Computed values

We ran DFT-PBE on δ-Pd2Al3 and found that its unit cell volume (5 atoms) is 81.28 Å³ and its volume per atom is 16.26 Å³.
When Zn5S3Se2 [I-4m2, No. 119] is calculated with DFT-PBEsol, the conventional cell volume (20 atoms) is 409.2 Å³.
We ran GFN1-xTB (tight binding) on Ga2AlPAs2 [I-4m2, No. 119] and found that its volume of the conventional unit cell is 272.0 Å³ and its number of atoms in the cell is 12.
When Th4PNAs2O2 [Pm, No. 6] is calculated with DFT-r2SCAN (remark: doubtful: this method may have relaxed the cell to another structure than the given one), the conventional cell volume (10 atoms) is 226.3 Å³.
When PbHfO3 [R-3] is calculated with DFT-PBEsol, the unit cell volume (hexagonal axes) is 497.4 Å³, the number of formula units Z is 6 and the volume per atom is 16.58 Å³.
We ran DFT-PBEsol on α-TiAu and found that its unit cell volume (Z = 2) is 65.71 Å³.
We ran PBE0 on Gd2CuO4 [I4/mmm, No. 139] and found that its unit-cell volume is 179.2 Å³, its number of atoms in the cell is 14 and its volume per atom is 12.80 Å³.
We ran DFT-r2SCAN on Rb3TcF8 [P63mc, No. 186] and found that its cell volume (24 atoms) is 413.5 Å³ and its volume per atom is 17.23 Å³.
We ran DFT-r2SCAN on Pb2ZrTiO6 [I4mm, No. 107] and found that its unit cell volume (20 atoms) is 271.3 Å³.
When Co2PAs [P-6m2, No. 187] is calculated with PET-OMat-S (machine-learned potential), the conventional cell volume is 51.70 Å³ and the number of formula units Z is 1.
When Sc6GaAlC2 [P4/mmm, No. 123] is calculated with PET-OMat-S (machine-learned potential), the cell volume is 182.0 Å³ and the number of formula units Z is 1.
When CsRb2Cl3 [P-3m1, No. 164] is calculated with DFT-PBEsol, the cell volume V is 221.7 Å³, the number of formula units Z is 1 and the volume per atom is 36.95 Å³.
When PbHg4Se2Te3 [I-4m2, No. 119] is calculated with rev-vdW-DF2, the conventional cell volume (Z = 2) is 711.2 Å³.
We ran DFT-r2SCAN on NaAuS2 [C2/m, No. 12] and found that its unit cell volume is 182.6 Å³ and its number of atoms in the cell is 8.
We ran DFT-r2SCAN on GeWO4 [C2/m, No. 12] and found that its unit cell volume (Z = 4) is 244.8 Å³.
When CoCu [P63/mmc, No. 194] is calculated with PET-OMat-S (machine-learned potential), the cell volume V is 45.29 Å³ and the number of formula units Z is 2.